Formula; Symmetry; Functional; Result
Li2Pt2B; Pbam, orthorhombic; r2SCAN meta-GGA; cell volume per atom 13.5 Å³ per atom
Mg3Tl; Fm-3m, cubic; DFT (PBEsol); enthalpy of formation -0.02 eV/atom
MgAl2Te2Br2; P3m1, trigonal; r²SCAN+rVV10; cell volume per atom 29.6 Å³ per atom
VW6BC2; Cmc21, orthorhombic; r2SCAN meta-GGA; "density ρ 16.14 g cm⁻³; energy relative to competing phases 228 meV atom⁻¹; E_coh per atom 7.42 eV/atom; electronic DOS g(E_F) 0.45 per eV per atom"